formula & symmetry & functional & result \\
\hline
cuprite (red copper oxide) & - & DFT (r2SCAN) & cell volume (Z = 2) 77.49 Å³ \\
alpha-cristobalite silicon(IV) oxide & - & DFT (PBEsol) & conventional cell volume (12 atoms) 176.8 Å³; volume per atom 14.74 Å³ \\
CuAgB$_{2}$C$_{2}$ & #164 & DFT (PBEsol) & volume of the conventional unit cell (6 atoms) 57.91 Å³; volume per atom 9.652 Å³ \\
Ca$_{2}$NI & #194 & CHGNet 0.3.0 (machine-learned potential) & cell volume V 187.3 Å³; number of atoms in the cell 8 \\
Rb2AuI & Cmcm & PET-MAD-S 1.6 (machine-learned potential) & unit-cell volume 694.0 Å³; number of formula units Z 4 \\
PdPtAg$_{2}$Cd$_{4}$ & #123 & r2SCAN+rVV10 & volume of the conventional unit cell (8 atoms) 140.3 Å³ \\
Sr2MgO2ClBr & I4mm & PBEsol+D3 & unit-cell volume (Z = 2) 254.1 Å³ \\
calcium metatantalate & #26 & DFT (PBEsol) & cell volume (Z = 2) 231.3 Å³ \\
IrPt & #129 & DFT (PBEsol) & cell volume 58.22 Å³; number of atoms in the cell 4 \\
CaAl$_{2}$TaS$_{6}$ & #4 & DFT (r2SCAN) & unit cell volume 1800 Å³; number of formula units Z 8 \\
NaCuTe$_{2}$ & #119 & r2SCAN+rVV10 & cell volume V (Z = 2) 211.8 Å³ \\
Ta2MnCuPt12 & I4/mmm & DFT (PBEsol) & unit cell volume (32 atoms) 476.3 Å³ \\
MgCuSe$_{2}$ & #8 & DFT (PBEsol) & unit cell volume (16 atoms) 364.7 Å³ \\
ZnInAlSe$_{3}$S & #1 & hybrid DFT (HSE06) & unit cell volume (7 atoms) 178.1 Å³ \\
cubic BaF2 & Fm-3m & DFT (r2SCAN) & unit cell volume (Z = 4) 237.7 Å³ \\
Cs$_{2}$TlSrBr$_{5}$ & #26 & DFT (r2SCAN) & unit cell volume 747.7 Å³; number of formula units Z 2 \\
Pt2CoSi & Fmmm & DFT (PBEsol) & conventional cell volume 417.8 Å³; number of atoms in the cell 32; volume per atom 13.06 Å³ \\
Zr$_{2}$SiC & #194 & MACE-MPA-0 (machine-learned potential) & unit cell volume (Z = 2) 129.5 Å³ \\
Y$_{3}$AuZn & #63 & DFT (r2SCAN) & unit cell volume 500.8 Å³; number of atoms in the cell 20; volume per atom 25.04 Å³ \\
SnSeTe & #156 & PBE+D3(BJ) & volume of the conventional unit cell (Z = 1) 81.25 Å³ \\
R-diniobium pentoxide & #12 & PET-MAD-S 1.6 (machine-learned potential) & unit cell volume 196.3 Å³; number of formula units Z 2 \\
WGeSi & I4mm & PET-MAD-S 1.6 (machine-learned potential) & volume of the conventional unit cell (Z = 2) 85.05 Å³ \\
Ni12InSi3 & P4/mmm & SevenNet-0 (machine-learned potential) & cell volume (Z = 1) 180.5 Å³ \\
Sc$_{2}$TaNbSe$_{8}$ & #5 & DFT (r2SCAN) & unit-cell volume 556.7 Å³; number of formula units Z 2 \\
K4CdP2 & R-3m & PET-OMat-S (machine-learned potential) & cell volume V (hexagonal axes, Z = 3) 773.7 Å³; volume per atom 36.84 Å³ \\
Ti2MoCu & Fm-3m & DFT (r2SCAN) & conventional cell volume (Z = 4) 238.0 Å³ \\
In2Ga2AsP2Sb & P2 & HISS & unit cell volume 201.4 Å³; number of atoms in the cell 8; volume per atom 25.18 Å³ \\
CuCNTe & #186 & DFT (PBEsol) & volume of the conventional unit cell 182.6 Å³; number of formula units Z 2 \\
2H-indium monoarsenide & - & MACE-MPA-0+D3(BJ) (machine-learned potential) & unit-cell volume 115.0 Å³; number of atoms in the cell 4 \\
Li$_{3}$Eu$_{2}$NbN$_{4}$ & #15 & DFT (r2SCAN) & volume of the unit cell 550.8 Å³; number of atoms in the cell 40 \\
orthorhombic TiNiSi & - & PET-OMat-S (machine-learned potential) & unit-cell volume 158.2 Å³; number of formula units Z 4 \\
PdAg7 & Fm-3m & hybrid DFT (HSE06) & unit cell volume (Z = 4) 553.3 Å³ \\